Calculated properties

compound & symmetry & method & result \\
\hline
rhombohedral ordered Mg$_{0.5}$Hg$_{0.5}$S$_{0.75}$Se$_{0.25}$ & R3m, No. 160 & LDA & unit-cell volume (hexagonal axes, 24 atoms) 577.5 Å³ \\
orthorhombic ScGaSn & Cmcm, No. 63 & r²SCAN & unit-cell volume 251.0 Å³; number of atoms in the cell 12 \\
tetragonal KTlCl$_4$ & I4$_1$/a, No. 88 & r²SCAN+rVV10 & unit-cell volume 707.0 Å³; number of atoms in the cell 24 \\
monoclinic CaTaNb$_2$O$_8$ & Cm, No. 8 & GGA-PBEsol & unit-cell volume (Z = 2) 340.2 Å³ \\
monoclinic FrFe$_2$Cl$_7$ & C2/c, No. 15 & r²SCAN+U & unit-cell volume (40 atoms) 1216 Å³ \\
rhombohedral PbLa$_6$HfO$_{12}$ & R$\bar{3}$, No. 148 & r²SCAN+rVV10 & unit-cell volume (hexagonal axes) 1052 Å³; number of atoms in the cell 60 \\
monoclinic Na$_3$Cd$_2$SbO$_6$ & C2/m, No. 12 & r²SCAN & unit-cell volume 301.4 Å³; number of atoms in the cell 24 \\
Na2TaNbO6 & C2 & SevenNet-l3i5 (machine-learned potential) & unit-cell volume (20 atoms) 281.6 Å³ \\
rhombohedral ordered SnTe$_{0.25}$S$_{1.75}$ & R3m, No. 160 & r²SCAN+rVV10 & unit-cell volume (hexagonal axes) 853.9 Å³; number of atoms in the cell 36 \\
monoclinic In$_2$TiSe$_3$ & P2$_1$/m, No. 11 & rev-vdW-DF2 & unit-cell volume 298.5 Å³; number of atoms in the cell 12 \\
tetragonal ordered ZrIn$_{0.5}$Al$_{0.375}$Ga$_{0.125}$ & I4/mmm, No. 139 & r²SCAN & unit-cell volume (32 atoms) 656.2 Å³ \\
trigonal ordered CuIn$_{0.5}$Al$_{0.5}$O$_2$ & P$\bar{3}$m1, No. 164 & r²SCAN+rVV10 & unit-cell volume (8 atoms) 93.14 Å³ \\
YSbF8 & C2/c & GGA-PBE & unit-cell volume 736.8 Å³; number of atoms in the cell 40 \\
WC-type MoP & - & SevenNet-0 (machine-learned potential) & unit-cell volume 29.20 Å³; number of formula units Z 1; volume per atom 14.60 Å³ \\
monoclinic La$_4$Se$_3$SCl$_4$ & Pm, No. 6 & HISS+SOC & unit-cell volume 297.3 Å³; number of formula units Z 1 \\
trigonal NbSi$_2$CGe$_2$ & P3m1, No. 156 & GGA-PBEsol & unit-cell volume (6 atoms) 92.61 Å³ \\